[MACE-MPA-0 (machine-learned potential)] Ca2ZrPbO6 in P4/mmm, #123: volume of the unit cell = 148.2 Å³, number of atoms in the cell = 10, volume per atom = 14.82 Å³
[GGA-PBEsol] Fe2AuNi4 in Imm2, #44: unit cell volume (14 atoms) = 163.4 Å³
[GGA-PBEsol] Mg2LaBiO6 in R-3, #148: conventional cell volume (hexagonal axes, 30 atoms) = 412.3 Å³
[r2SCAN+rVV10] MgFeRh4Al2 in P4/mmm, #123: unit cell volume (8 atoms) = 107.2 Å³
[PBE+U] CuCrO2F2 in P21/m, #11: unit cell volume (12 atoms) = 143.9 Å³
[MACE-MPA-0 (machine-learned potential)] Rb2LaInO4 in P2/m: unit cell volume = 146.5 Å³, number of atoms in the cell = 8
[r²SCAN] RhGa8 in I4/mcm, #140: unit cell volume = 616.3 Å³, number of formula units Z = 4, volume per atom = 17.12 Å³
[vdW-DF2] cubic Laves phase YCo2: volume of the unit cell (24 atoms) = 388.1 Å³
[r2SCAN+SOC] CsTlGeCl5Br in Imm2, #44: unit cell volume (Z = 2) = 527.3 Å³
[PBE+D3(BJ)] WPtS4 in P2/m, #10: conventional cell volume = 109.8 Å³, number of formula units Z = 1
[SOGGA] In2B3NSb4 in R3m, #160: cell volume (hexagonal axes) = 582.6 Å³, number of formula units Z = 3
[r²SCAN] BaPt5Si2 in Immm, #71: volume of the conventional unit cell = 284.3 Å³, number of atoms in the cell = 16
[r²SCAN] RbNbO3 in Cc: unit cell volume (Z = 8) = 620.4 Å³
[GGA-PBEsol] Fe2TlS3 in Cmcm, #63: unit cell volume (24 atoms) = 455.4 Å³, volume per atom = 18.98 Å³
[GGA-PBE] Hf2FeCo3 in P63/mmc, #194: cell volume = 164.3 Å³, number of atoms in the cell = 12
[PET-MAD-S 1.6 (machine-learned potential)] BaCaGe in Pnma: volume of the conventional unit cell (12 atoms) = 398.8 Å³